Simulation summary

Crystal  Space group  Method  Result
Y5Ru2  C2/c  r2SCAN  maximum zone-center phonon frequency without the nonanalytic correction 190 cm-1; frequency of the lowest-lying optical mode 58 cm-1; frequency of Y vibrating in phase with its periodic images 125.6 cm-1
Mg2Zr5O12  P-1  r2SCAN+rVV10  maximum zone-center phonon frequency without the nonanalytic correction 752 cm-1; position of the strongest Raman peak between 700 and 1400 cm⁻¹ 752 cm-1; absolute Raman efficiency of the dominant line in the 700–1400 cm⁻¹ window 9.8 10⁻⁹ per cm and steradian; area of the most intense Raman band in the 700–1400 cm⁻¹ range as a percentage of the full-spectrum area 2 %; total Raman scattering efficiency in the 700–1400 cm⁻¹ range (excluding LO modes) 15.9 10⁻⁹ per cm and steradian